Simulation summary

When tetragonal ordered MgGa0.5Al0.5 [P4/mmm] is calculated with r²SCAN, the cell volume V is 74.20 Å³ and the number of atoms in the cell is 4.
We ran GFN1-xTB (tight binding) on orthorhombic AsGaInP [Pmn2_1] and found that its unit cell volume is 195.1 Å³ and its number of formula units Z is 2.
We ran revTPSS on orthorhombic C8Nb7Ta [Fmm2] and found that its unit cell volume is 734.9 Å³ and its number of formula units Z is 4.
When WCrSiN [Pmm2] is calculated with LDA, the conventional cell volume (Z = 1) is 45.59 Å³.